{"formula": "MoP2", "sg": "Cmc21, #36", "case": "under 9 GPa pressure", "xc": "PBEsol+DMFT", "electronic specific-heat coefficient γ [mJ/(mol K²)]": 1.362}
{"formula": "Mn6Si3Ge", "sg": "R3m, #160", "case": "under 3 GPa pressure", "xc": "PBEsol+DMFT", "electronic specific-heat coefficient γ [mJ/(mol K²)]": 93.09}